[r2SCAN+rVV10] monoclinic Zn2Ge2As3P in C2, No. 5: volume = 22 Å³ per atom
[r2SCAN] LaAg3P2S8 in C2/c, self-trapped electron: trapping energy = 0.33 eV, level below conduction band = 1.55 eV, distortion energy = 1.22 eV
[r2SCAN] tetragonal SrMg4Rh2 in P42/mnm, No. 136: permittivity at 633 nm (ε1) = -9.2, permittivity at 633 nm (ε2) = 16
[r2SCAN+rVV10] La2AuIn3 in Pmm2: calculated band gap = 0.0 eV
[r2SCAN] Co3Ni12Ga in P4/mmm: magnetisation = 0.93 T, spin polarisation at Fermi level = -65 %
[r2SCAN+rVV10 shifted to the HSE06 gap] BaSnTe2 in P4/mmm: refractive index at 589 nm (across c) = 4.12, refractive index at 589 nm (along c) = 3.59
[r2SCAN] Ni2Cu3Al in Cmmm: absorption of a small sphere in water (400 to 700 nm) = 17 μm²/μm³, absorption of a small sphere in water (700 to 1350 nm) = 4.9 μm²/μm³
[r2SCAN] monoclinic La8CoPdPt2 in P2/m, No. 10: electrons per atom (filled shells, Pd 4d) = 9.2, band centre from the Fermi level (filled shells, Pd 4d) = -3.72 eV, electrons per atom (filled shells, Pt 5d) = 8.8, band centre from the Fermi level (filled shells, Pt 5d) = -3.98 eV